DFT results

| Formula | Space group | Method | Result |
|---|---|---|---|
| TiNiSi2 | Pmn21, orthorhombic | PET-MAD-S 1.6 (machine-learned potential) | unit-cell volume (Z = 2) 102.1 Å³; volume per atom 12.77 Å³ |
| CuAg3O4 | Fmmm, orthorhombic | DFT-PBEsol | volume of the unit cell (Z = 4) 427.5 Å³ |
| zirconium monogermanide | Pnma, orthorhombic | SevenNet-0 (machine-learned potential) | volume of the unit cell (Z = 4) 153.8 Å³ |
| LiAsTeO6 | P-31c | DFT-r2SCAN | unit cell volume 200.5 Å³; number of atoms in the cell 18 |
| Nb3V2Cr | Cmmm, orthorhombic | rMS-RPBEl | unit-cell volume 184.1 Å³; number of atoms in the cell 12 |
| PaRhSi3 | I4mm | DFT-r2SCAN | volume of the conventional unit cell (10 atoms) 167.1 Å³ |
| CsAg2YBr6 | R3, rhombohedral | r²SCAN+rVV10 | cell volume V (hexagonal axes, Z = 3) 953.1 Å³ |
| RbHgBr3 | Pm-3m, cubic | TPSS | volume of the unit cell 179.6 Å³; number of atoms in the cell 5 |
| Zr4AuCu | Cmmm | DFT-PBEsol | unit cell volume 236.5 Å³; number of atoms in the cell 12 |
| In3AlP3Sb | R3m, rhombohedral | DFT-HSE06 | cell volume V (hexagonal axes, 24 atoms) 634.9 Å³; volume per atom 26.45 Å³ |
| Sr3ZnGa3Si2 | P-62m, hexagonal | TM | cell volume V (Z = 1) 201.7 Å³ |
| KSbTe2 | R-3m, rhombohedral | r²SCAN+rVV10 | unit cell volume (hexagonal axes) 420.6 Å³; number of atoms in the cell 12; volume per atom 35.05 Å³ |
| PbGaI5 | P4/n | r²SCAN+rVV10 | volume of the conventional unit cell 586.9 Å³; number of formula units Z 2 |
| Al2Sn2Se3S | Fmm2, orthorhombic | PET-MAD-S 1.6 (machine-learned potential) | unit cell volume 828.9 Å³; number of formula units Z 4 |
| Mg3Cu5O8 | Pm, monoclinic | DFT (LDA) | unit cell volume 176.5 Å³; number of formula units Z 1 |
| Ca2VO3 | P-3m1, trigonal | DFT-HSE06 | unit cell volume (Z = 1) 73.56 Å³; volume per atom 12.26 Å³ |